Computed values

rubidium lithium plutonium chloride RbLi₂PuCl₆ (R-3) | r²SCAN+U | volume of the conventional unit cell (hexagonal axes) 912.3 Å³ | number of atoms in the cell 30
MnAu5 (Cmmm) | PET-OMat-S (machine-learned potential) | volume of the conventional unit cell (12 atoms) 209.7 Å³
Mg3Sb2O8 (I-42d) | r2SCAN | volume of the conventional unit cell (Z = 8) 1277 Å³
Na2MgI4 (Cmmm) | r2SCAN | volume of the conventional unit cell (Z = 2) 507.1 Å³ | volume per atom 36.22 Å³
cadmium(II) chloride (CdCl₂) (R-3m) | vdW-DF-C09 | volume of the conventional unit cell (hexagonal axes, Z = 3) 215.4 Å³
intermetallic ScTiIr₂ (P4/mmm) | r2SCAN | volume of the conventional unit cell (Z = 1) 63.51 Å³
HfTi3C4 (Pm-3m) | PBE | volume of the conventional unit cell 86.98 Å³ | number of formula units Z 1
Y₂S₂Se (Immm) | r2SCAN | volume of the conventional unit cell (10 atoms) 276.7 Å³
strontium hafnium niobium oxide Sr₂HfNbO₆ (P4/mmm) | PBEsol | volume of the conventional unit cell (10 atoms) 134.4 Å³ | volume per atom 13.44 Å³
Na5LiSb2 (P4/mmm) | r2SCAN | volume of the conventional unit cell (8 atoms) 200.8 Å³ | volume per atom 25.10 Å³
RbBCl₄ (I4₁/a) | r²SCAN+rVV10 | volume of the conventional unit cell (Z = 4) 635.3 Å³
lithium tantalum osmium silicide LiTaOsSi (F-43m) | PBEsol | volume of the conventional unit cell (Z = 4) 218.5 Å³ | volume per atom 13.66 Å³